formula, symmetry, method, mean distance from the Sr site to its 6 nearest neighbours [Å]
monoclinic Sr4TeSI2, P2/m, r²SCAN, 3.274